Q: What does G0W0@r²SCAN give for Ti3GaN (Pm-3m, No. 221)?
A: The inelastic lifetime τ of 2 eV electrons in the G0W0 approximation is 2.3 fs, the mean free path for inelastic scattering of 2 eV electrons at the G0W0 level is 0.5 nm, the mean free path for inelastic scattering of 5 eV electrons at the G0W0 level is 0.4 nm, the τh at 2 eV (G₀W₀) is 5.1 fs and the hole IMFP at 2 eV (G0W0) is 0.9 nm.

Q: What does PBEsol give for the (110) surface of V5Si4 (P41212)?
A: The work function is 4.78 eV.

Q: What does r2SCAN give for Sc3SiC (Cmcm, No. 63)?
A: The ρλ along the worst axis is 62.3 ×10⁻¹⁶ Ω m² and the spin polarization P of the electric current is 60 %.

Task: estimate the r²SCAN+rVV10 with HSE06 band edges result for an O dopant on a S site in rock-salt strontium sulfide (in the growth that favours it most).
Answer: defect formation energy at the valence band maximum (q = +2) 0.95 eV, defect formation energy at the valence band maximum (q = +1) 0.79 eV and defect formation energy at the valence band maximum (q = 0) 0.98 eV

Task: estimate the r²SCAN+rVV10 result for the (311) surface of MgRhIn2 (Fm-3m).
Answer: work function 4.09 eV

Task: estimate the an optimally tuned hybrid result for Li3OCl (Pm-3m).
Answer: calculated band gap Eg 7.94 eV

Q: What does r2SCAN give for Sr2FeGeN (P2_1/m, No. 11)?
A: The maximum spin moment within an atomic sphere is 2.26 Bohr magnetons.

Task: estimate the r2SCAN result for Ba2PtO4 (I4/mmm, No. 139).
Answer: dNN(Pt–O) 2.04 Å and dNN(Ba–O) 2.65 Å

Task: estimate the rev-vdW-DF2 result for arsenic trisulfide (P-1, No. 2) (+1.5% uniaxial strain along [010], other dimensions held).
Answer: CBM effective mass 0.65 m₀

Task: estimate the r2SCAN result for Pd6GeSb2 (P-62m).
Answer: L* (CIELAB colour) 82, CIELAB a* 0.00, b* (CIELAB color) 8 and C* 8

Q: What does LDA give for Ga2Se2Te (I4_1md, No. 109) (+1.5% biaxial strain in the (001) plane, other dimensions held)?
A: The reciprocal of the direction-averaged inverse hole effective mass is 0.370 m₀, the ΔE vs. the undeformed cell is 2.792 meV atom⁻¹ and the ⟨σ∥⟩ (tension positive) is 1.036 GPa.

Q: What does r2SCAN give for FePt2O6 (P-31m, No. 162)?
A: The dNN(Pt–O) is 1.99 Å and the dNN(Fe–O) is 2.04 Å.

Task: estimate the OFR2 result for ordered Zr0.5Ti0.5Se2 (P2/m, No. 10).
Answer: calculated band gap Eg 0.00 eV

Q: What does HSE06 with spin–orbit coupling give for electron transport in cubic titanium pyrophosphate (Pa-3, No. 205)?
A: The maximum power factor divided by relaxation time at 300 K is 12 ×10¹⁰ W/(m K² s), the maximum power factor divided by relaxation time at 600 K is 18 ×10¹⁰ W/(m K² s) and the maximum power factor divided by relaxation time at 900 K is 18 ×10¹⁰ W/(m K² s).

Q: What does HSE06 give for Rb2LiFeCl6 (Fm-3m)?
A: The largest magnitude of the magnetisation integrated over one Fe-centred atomic sphere is 4.13 Bohr magnetons.

Task: estimate the r2SCAN result for TiFe3Si2 (P-3m1, No. 164).
Answer: E_hull 7 meV atom⁻¹, cohesive energy of the solid 5.11 eV per atom and D_calc 6.91 g cm⁻³

Q: What does r²SCAN+rVV10 give for amorphous Al0.5Ba0.24Hf0.18La0.08OxNy (N/(N+O) = 0.22) (remark: a learned potential made the glass)?
A: The vibrational specific heat (harmonic, T = 100 K) is 0.167 J/g·K, the vibrational specific heat (harmonic, T = 150 K) is 0.242 J/g·K, the vibrational specific heat (harmonic, T = 200 K) is 0.302 J/g·K, the vibrational specific heat (harmonic, T = 250 K) is 0.349 J/g·K, the vibrational specific heat (harmonic, T = 300 K) is 0.385 J/g·K and the vibrational specific heat (harmonic, T = 400 K) is 0.433 J/g·K.

Q: What does r2SCAN give for TaRhGe (Pnma, No. 62)?
A: The volume per atom is 15.2 Å³ per atom.

Task: estimate the PBEsol result for a (001)-oriented Pd2Au surface (C2/c, No. 15) (11.6 Å film).
Answer: DOS near EF (about ±0.2 eV) 1.738 states/eV per atom

Q: What does r2SCAN give for MgIn2O4 (Imma)?
A: The volume per atom is 12.5 Å³ per atom.

Task: estimate the r2SCAN result for gallium oxide (R-3, No. 148).
Answer: me* (∥ ab) 0.26 m₀ and electron effective mass along [001] 0.29 m₀
As measured, Ga2O3 (β, C2/m) has an electron mass of 0.28 m_e (single crystal, approximate) and an electron mass of 0.284 m_e (single crystal, 300 K, isotropic, no detectable anisotropy, n-type, optical Hall effect).

Q: What does HSE06 give for an Al dopant on a Zn site in AgZn2GaSe4 (I-42m, No. 121)?
A: The E(+/0) - E_VBM is 1.82 eV and the E_CBM - E(+/0) is 0.02 eV.

Q: What does PBEsol give for BeCu2SiTeSe3 (P1, No. 1)?
A: The calculated smallest direct gap is 0.900 eV.

Task: estimate the HSE06 result for CaPu2F7 (R-3m, No. 166).
Answer: calculated spin-resolved band gap (one channel) 8.83 eV